Calculated properties

Cs2KAs (P213) | DFT (PBE) | unit cell volume: 719.7 Å³ | number of atoms in the cell: 16
In3GaO6 (R3) | MACE-MPA-0 (machine-learned potential) | unit cell volume (hexagonal axes, 30 atoms): 370.1 Å³
Mg4AlIn3P4O20 (P1) | DFT (PBEsol) | unit cell volume: 430.2 Å³ | number of atoms in the cell: 32
KNa(NO2)2 (C2/m) | DFT (r2SCAN) | unit cell volume: 247.8 Å³ | number of formula units Z: 2
SrGeNb2O8 (C2/m, no. 12) | DFT (r2SCAN) | unit cell volume (Z = 2): 359.8 Å³
Zn2CdTe3 (P63mc, no. 186) | DFT (PBE) | unit cell volume: 384.6 Å³ | number of formula units Z: 2
PdBi2 (Fm-3m, no. 225) | DFT (PBEsol) | unit cell volume (12 atoms): 307.1 Å³
ordered Cd0.5Hg0.5S (R3m, no. 160) | PET-OMat-S (machine-learned potential) | unit cell volume (hexagonal axes, 12 atoms): 318.6 Å³
SnAuDy (P63mc, no. 186) | DFT (PBEsol) | unit cell volume (6 atoms): 137.7 Å³
HgPb5S3Te3 (P3m1, no. 156) | WC | unit cell volume: 339.1 Å³ | number of formula units Z: 1
ZnPt2Ru (P4/mmm, no. 123) | PET-MAD-S 1.6 (machine-learned potential) | unit cell volume (4 atoms): 57.83 Å³
Pb2Sb2O4BrCl (Amm2) | BEEF-vdW | unit cell volume: 413.2 Å³ | number of formula units Z: 2